Simulation summary

Q: What does r2SCAN+rVV10 give for a SnSb<sub>2</sub>Te<sub>4</sub>/InSe heterobilayer?
A: The E<sub>b</sub> is 13.10 meV/Å^2, the interlayer distance d is 3.559 angstrom and the interfacial dipole shift is -0.051 eV.

Q: What does r2SCAN+rVV10 give for a GaS/WSe<sub>2</sub> heterobilayer?
A: The E<sub>b</sub> is 14.91 meV/Å^2, the interlayer distance d is 3.516 angstrom and the interfacial dipole shift is -0.02 eV.

Q: What does r2SCAN+rVV10 give for a Mo<sub>x</sub>W<sub>1−x</sub>Te<sub>2</sub> (x = 0.5)/In2Se3-oct heterobilayer (remark: unreliable, as it has next to no gap)?
A: The E<sub>b</sub> is 15.71 meV/Å^2, the interlayer distance d is 3.629 angstrom and the interfacial dipole shift is -0.322 eV.

Q: What does r2SCAN+rVV10 give for GaS on SnSe2?
A: The E<sub>b</sub> is 12.46 meV/Å^2, the interlayer distance d is 3.512 angstrom and the interfacial dipole shift is -0.037 eV.